First-principles data

With r2SCAN+U, we obtain for MgNiFeO4 (Imma) a cell volume (Z = 4) of 292.9 Å³.
Calculations on orthorhombic Cd₃PAs (Cmme) with PBEsol yield a unit cell volume (20 atoms) of 486.3 Å³.
With PBEsol, we obtain for FeCo3 (P4/mmm) (remark: not the ground state) a cell volume V (Z = 2) of 82.47 Å³.
Calculations on monoclinic Zr₂Ti₂Hf₃Si₅ (C2) with r2SCAN yield a conventional cell volume of 422.8 Å³ and a number of atoms in the cell of 24.
With LDA, we obtain for β-YSF a unit cell volume of 225.3 Å³ and a number of formula units Z of 4.
With SevenNet-0 (machine-learned potential), we obtain for MgLa2O4 (Cmce) a unit cell volume of 395.3 Å³ and a number of formula units Z of 4.
Calculations on monoclinic WMoSe₄ (C2/m) with CHGNet 0.3.0+D3(BJ) (machine-learned potential) yield a volume of the unit cell (24 atoms) of 477.5 Å³ and a volume per atom of 19.89 Å³.
Calculations on rhombohedral FeSi (R3̄m) with r2SCAN yield a unit cell volume (hexagonal axes) of 60.92 Å³ and a number of formula units Z of 3.
Calculations on rhombohedral Sc₂MgHfGa₂B₇ (R3̄m) with r2SCAN yield a volume of the unit cell (hexagonal axes) of 894.7 Å³, a number of atoms in the cell of 78 and a volume per atom of 11.47 Å³.
With PET-OMAD-S (machine-learned potential), we obtain for trigonal GaInSb₂ (P3m1) a unit cell volume of 252.3 Å³, a number of formula units Z of 2 and a volume per atom of 31.54 Å³.
With r2SCAN, we obtain for rhombohedral Nb₂Cr₃Ru (R3̄m) a cell volume V (hexagonal axes, Z = 3) of 253.9 Å³ and a volume per atom of 14.11 Å³.
With rev-vdW-DF2, we obtain for trigonal TiWS₂Te₂ (P3m1) a unit-cell volume of 132.2 Å³ and a number of atoms in the cell of 6.
Calculations on CuZn2(AsO4)2 (P-1) with r2SCAN+U yield a volume of the conventional unit cell of 155.9 Å³ and a number of formula units Z of 1.
Calculations on monoclinic C₄H₆DyFO₆ (C2/m) with r2SCAN+rVV10 yield a unit-cell volume of 673.2 Å³ and a number of atoms in the cell of 72.
Calculations on monoclinic Ga₅As₄Sb (Cm) with r2SCAN yield a unit cell volume (20 atoms) of 477.8 Å³ and a volume per atom of 23.89 Å³.
Calculations on SrPbOSe2 (Pnma) with PBEsol yield a unit cell volume (Z = 4) of 471.8 Å³ and a volume per atom of 23.59 Å³.